DFT results

Calculations on triclinic C6H16Br4CuN2 (#2) with HSE yield a maximum absolute site-projected moment within Cu spheres of 0.59 μ_B.
Calculations on Li6V5O12 (P1) with HSE yield a maximum absolute site-projected moment within V spheres of 1.46 μ_B.
Calculations on KBaTiF6 (C2/c) with HSE yield a maximum absolute site-projected moment within Ti spheres of 0.72 μ_B.
Calculations on Tb7RuI12 (R-3) with HSE (remark: 4f moments left out) yield a maximum absolute site-projected moment within Ru spheres of 0.10 μ_B.
With HSE, we obtain for trigonal nickel hexachlorostannate (#163) a maximum absolute site-projected moment within Ni spheres of 1.69 μ_B.
With HSE, we obtain for monoclinic Li2NiTiO4 (#10) a maximum absolute site-projected moment within Ni spheres of 1.69 μ_B.
Calculations on PdP3O9 (P-1) with HSE yield a maximum absolute site-projected moment within Pd spheres of 0.63 μ_B.
Calculations on double perovskite CaFeTi2O6 with HSE yield a maximum absolute site-projected moment within Fe spheres of 3.43 μ_B.
With HSE, we obtain for K5CrO4F2 (Amm2) a maximum absolute site-projected moment within Cr spheres of 0.78 μ_B.
With HSE, we obtain for MgMn2(PO4)2F2 (P1) a maximum absolute site-projected moment within Mn spheres of 3.31 μ_B.
With HSE, we obtain for monoclinic CuMn5Cl12 (#12) a maximum absolute site-projected moment within Mn spheres of 4.50 μ_B and a maximum absolute site-projected moment within Cu spheres of 0.68 μ_B.
With HSE, we obtain for cubic Sr2LuUO6 (#225) a maximum absolute site-projected moment within U spheres of 0.85 μ_B.
With HSE, we obtain for hexagonal perovskite Ba3Cr2WO9 a maximum absolute site-projected moment within Cr spheres of 2.38 μ_B.
Calculations on tetragonal AgAu2O4 (#88) with HSE yield a maximum absolute site-projected moment within Ag spheres of 0.48 μ_B and a maximum absolute site-projected moment within O spheres of 0.12 μ_B.
With HSE, we obtain for monoclinic Sc2HBr3 (#12) a maximum absolute site-projected moment within Sc spheres of 0.27 μ_B.
Calculations on rhombohedral niobium ditelluride (#166) with HSE yield a maximum absolute site-projected moment within Nb spheres of 0.70 μ_B.